Ag$_3$Al$_2$Mg in P6$_3$/mmc by r2SCAN => interband ε2 (3 eV) 9.8, interband ε2 (5 eV) 2.3
C7H12ClNO6 in P-1 by r2SCAN+rVV10 => volume 8.8 Å³/atom
BMg$_3$N$_3$ in P4/mmm, +3% biaxial (001) strain at constant perpendicular cell length by HSE06 => lowest optical phonon at the zone centre (negative if imaginary) 152.9 cm⁻¹
Ga$_2$La$_3$Sn$_2$ in Immm by r2SCAN => net moment 0.00 μB/atom
ZrTiTe4 in C2/m by r2SCAN+rVV10 => mean Bader basin volume (Zr) 14.8 Å³, mean Bader basin volume (Ti) 11.2 Å³, mean Bader basin volume (Te) 37.2 Å³
ordered Sr$_{0.0625}$Ca$_{0.9375}$ in P4/mmm by r2SCAN => elastic constant (C11) 21.9 GPa, elastic constant (C12) 15.0 GPa, elastic constant (C13) 15.3 GPa, elastic constant (C33) 21.7 GPa, elastic constant (C44) 16.3 GPa, elastic constant (C66) 16.4 GPa
CuFNbO$_3$ in P-1, calculated at 300 K by r2SCAN => lattice thermal conductivity 7.3 W/(m K), isotopically pure lattice thermal conductivity 7.3 W/(m K), lattice thermal conductivity in 100 nm grains 5.1 W/(m K), lattice thermal diffusivity 2.8 mm²/s, isochoric heat capacity 2.57 MJ/(m³ K), heat capacity weighted anharmonic linewidth percent of frequency 2.0
Ta2NbV3Mn6 in Cmmm, +2% biaxial strain in the (010) plane by PBEsol => lowest optical phonon at the zone centre (negative if imaginary) 110.3 cm⁻¹